{"formula": "Sb2AsP", "sg": "Cm", "xc": "r2SCAN+rVV10", "volume [Å³/atom]": 26}
{"formula": "scheelite-type SrMoO4", "sg": "I41/a", "xc": "DD-r2SCANH", "theoretical Eg [eV]": 6.4}
{"formula": "ScMgZrPd", "sg": "P4mm", "xc": "r²SCAN", "mean net atomic charge of Sc from Bader analysis [e]": 1.33, "mean net atomic charge of Mg from Bader analysis [e]": 1.30, "mean net atomic charge of Zr from Bader analysis [e]": -0.65, "mean net atomic charge of Pd from Bader analysis [e]": -1.97}
{"formula": "Y3PdAl3Ge2", "sg": "P-62m", "xc": "r²SCAN", "4d-projected local density of states at the Fermi level per eV per yttrium atom": 0.54, "4d-projected local density of states at the Fermi level per eV per palladium atom": 0.27, "3p-projected local density of states at the Fermi level per eV per aluminum atom": 0.25, "4s-projected local density of states at the Fermi level per eV per germanium atom": 0.033, "4p-projected local density of states at the Fermi level per eV per germanium atom": 0.15}
{"formula": "Zn3ScN3", "sg": "P63/mmc", "xc": "r²SCAN", "theoretical Eg [eV]": 0.9}
{"formula": "TaRuNiCu", "sg": "Pmmm", "case": "at the lattice parameters of TaRuPtCu", "xc": "AM05", "average DOS within approximately ±0.2 eV of the Fermi level [states/eV per atom]": 0.252, "maximum atom-resolved spin moment [μB]": 0.000}
{"formula": "amorphous Sb35Ge7Se58", "xc": "r2SCAN+rVV10", "remark": "a learned potential made the glass", "specific mass [g cm⁻³]": 5.04}
{"formula": "GeS2", "sg": "I-42d", "case": "cobalt at the germanium position, at the chemical potential limit most favorable to the defect", "xc": "r2SCAN with HSE06 band edges", "formation energy at the VBM for charge state +2 [eV]": 1.38, "formation energy at the VBM for charge state +1 [eV]": 1.25, "formation energy at the VBM for charge state 0 [eV]": 1.78, "formation energy at the VBM for charge state -1 [eV]": 3.12, "formation energy at the VBM for charge state -2 [eV]": 5.54, "formation energy at the VBM for charge state -3 [eV]": 8.93}
{"formula": "BaPtSeO6", "sg": "P312", "xc": "r²SCAN", "average Bader volume of Ba [Å^3]": 25.9, "average Bader volume of Pt [Å^3]": 13.0, "average Bader volume of Se [Å^3]": 6.6, "average Bader volume of O [Å^3]": 14.0}
{"formula": "morinite (NaCa2Al2(PO4)2(OH)F4·2H2O)", "xc": "r²SCAN", "√⟨u_a²⟩ of P at 298 K [Å]": 0.070, "rms vibrational amplitude of P in the b direction at 298 K [Å]": 0.068, "rms displacement of P along c at 298 K [Å]": 0.065, "√⟨u_a²⟩ of O at 298 K [Å]": 0.093, "rms vibrational amplitude of O in the b direction at 298 K [Å]": 0.087, "rms displacement of O along c at 298 K [Å]": 0.089}
{"formula": "Bi2Si3O9", "sg": "P63/m", "case": "aluminum at the silicon position", "xc": "r2SCAN with HSE06 band edges", "remark": "further charges may be stable", "transition level ε(0/−1) measured from the VBM [eV]": 1.01, "transition level ε(0/−1) measured down from the CBM [eV]": 4.08}
{"formula": "ZrFe2GeC", "sg": "Cmcm", "xc": "r²SCAN", "Zr 4d orbital occupancy per atom": 2.9, "barycentre of the filled part of the Zr 4d band referenced to the Fermi energy [eV]": -3.09, "Fe 3d orbital occupancy per atom": 6.8, "barycentre of the filled part of the Fe 3d band referenced to the Fermi energy [eV]": -2.82, "Ge 4s orbital occupancy per atom": 1.4, "barycentre of the filled part of the Ge 4s band referenced to the Fermi energy [eV]": -9.91}